Simulation summary

monoclinic NaLiIr2O4 (P2/m) / MACE-MPA-0 (machine-learned potential) / unit-cell volume: 87.13 Å³ / number of formula units Z: 1
ZrP2 (P6/mmm) / DFT-PBEsol / unit-cell volume (Z = 1): 47.80 Å³
monoclinic InGaAl2Se5S (Pm) / DFT-PBEsol / unit-cell volume: 252.9 Å³ / number of formula units Z: 1
orthorhombic YAgTe2 (P2_12_12_1) / DFT (r2SCAN) / unit-cell volume (16 atoms): 480.8 Å³